Br4 K1 Na3 (space group Pm-3m) | DFT (PBE) | conventional cell volume: 245.3 Å³ | number of formula units Z: 1
ordered Sc0.75Al0.25N (space group C2/m) | PET-OMat-S+D3(BJ) (machine-learned potential) | conventional cell volume (32 atoms): 338.9 Å³ | volume per atom: 10.59 Å³
Ge3 N4 (space group I-43d) | PET-OMAD-S (machine-learned potential) | cell volume V: 315.8 Å³ | number of formula units Z: 4
Ca1 Hf1 Se3 (space group P6_3/mmc) | r²SCAN+rVV10 | cell volume V (Z = 2): 262.7 Å³
Ba1 Cu1 S3 Sc1 (space group Cmcm) | r2SCAN meta-GGA | unit-cell volume (Z = 4): 512.2 Å³ | volume per atom: 21.34 Å³
ordered Sn0.25Si0.75O2 (space group C2) | rigid-ion Morse (force field) | unit cell volume (24 atoms): 354.5 Å³
As4 Co2 La1 (space group Fddd) | DFT (PBE) | unit-cell volume: 1123 Å³ | number of atoms in the cell: 56
tetragonal KN3 | r2SCAN meta-GGA | cell volume (Z = 4): 261.1 Å³ | volume per atom: 16.32 Å³
Ag2 In1 Sr1 (space group F-43m) | HISS | volume of the conventional unit cell (16 atoms): 396.9 Å³
V2O5 (space group Cc) | r2SCAN meta-GGA | unit cell volume: 533.4 Å³ | number of atoms in the cell: 28 | volume per atom: 19.05 Å³
Ag2 Al1 Ba1 (space group R-3m) | r2SCAN meta-GGA | cell volume V (hexagonal axes, 12 atoms): 322.7 Å³
S1 V1 (space group I4_1md) | r2SCAN meta-GGA | unit-cell volume (Z = 4): 105.3 Å³ | volume per atom: 13.16 Å³
B2 Cd1 O6 Zr1 (space group R-3) | MACE-MPA-0 (machine-learned potential) | volume of the unit cell (hexagonal axes, Z = 3): 343.1 Å³
Ta3Ni (space group Pm-3n) | MACE-MPA-0 (machine-learned potential) | conventional cell volume (Z = 2): 129.1 Å³
Ga3 In1 S2 Se2 (space group P3m1) | PBE+D3(BJ) | unit cell volume: 193.7 Å³ | number of formula units Z: 1
B4 Dy2 Fe5 (space group Fmmm) | r2SCAN meta-GGA | unit cell volume: 519.6 Å³ | number of formula units Z: 4 | volume per atom: 11.81 Å³
Na4 Sb3 Sn1 (space group Amm2) | r²SCAN+rVV10 | cell volume V: 413.1 Å³ | number of formula units Z: 2 | volume per atom: 25.82 Å³
Os3 Te8 (space group R-3) | r²SCAN+rVV10 | unit cell volume (hexagonal axes): 811.5 Å³ | number of atoms in the cell: 33
F6 Sr1 V1 (space group R-3m) | DFT (PBEsol) | volume of the conventional unit cell (hexagonal axes, Z = 3): 302.0 Å³
CMn2 (space group P-3m1) | DFT (PBEsol) | unit cell volume: 28.42 Å³ | number of atoms in the cell: 3
ordered Sc0.875Ga0.125N (space group Cmmm) | PET-OMat-S (machine-learned potential) | cell volume V: 363.5 Å³ | number of atoms in the cell: 32
SrAg3AlGa (space group P63/mmc) | r2SCAN meta-GGA | unit cell volume (Z = 2): 248.5 Å³ | volume per atom: 20.71 Å³
NaZn4Sb3 (space group R-3m) | r²SCAN+rVV10 | unit-cell volume (hexagonal axes): 577.7 Å³ | number of atoms in the cell: 24
C6 N22 Si6 Zr21 (space group R-3m) | r2SCAN meta-GGA | unit cell volume (hexagonal axes, Z = 3): 1930 Å³ | volume per atom: 11.70 Å³
Ge3 Pb4 Sn1 (space group Cm) | DFT (PBEsol) | conventional cell volume: 524.1 Å³ | number of formula units Z: 2
Ag1 S4 Ti1 Zr1 (space group Imm2) | r2SCAN meta-GGA | unit cell volume (28 atoms): 584.1 Å³ | volume per atom: 20.86 Å³
Ag1 Ge2 Zr1 (space group P4/nmm) | r2SCAN meta-GGA | unit-cell volume: 144.4 Å³ | number of atoms in the cell: 8
Ba1 In3 Mg1 (space group I-4m2) | BEEF-vdW | cell volume: 309.6 Å³ | number of atoms in the cell: 10
Ba2 Bi1 Sb1 Zn1 (space group Cmc2_1) | PET-OMat-S (machine-learned potential) | unit cell volume: 768.9 Å³ | number of formula units Z: 4
Mg1 O6 Rh1 Sr2 (space group I4/m) | r2SCAN meta-GGA (remark: not the ground state) | volume of the conventional unit cell: 243.1 Å³ | number of atoms in the cell: 20
Mn4 Se1 Te3 (space group Pmm2) | rev-vdW-DF2 | cell volume V: 199.0 Å³ | number of formula units Z: 1 | volume per atom: 24.87 Å³
In1 Li3 Na1 O6 V1 (space group P1) | PBE+U | volume of the unit cell (Z = 1): 154.8 Å³